Computed values

r2SCAN predicts that B₂Co₂N₃Nd₃ in I4/mmm has a ħω_p (r²SCAN) of 2.66 eV, an electrical resistivity of a square nanowire 8 nm wide at room temperature (r2SCAN) of 70.2 μΩ cm, an electron-phonon resistivity at 77 K in the Ziman approximation of 4.35 μΩ cm, a r2SCAN Drude scattering time τ at room temperature of 16.4 fs, a temperature coefficient of resistivity (TCR) due to electron-phonon scattering at room temperature, calculated with r2SCAN of 0.434 % per K and a resistivity anisotropy ρ_max/ρ_min (r2SCAN) of 1.42.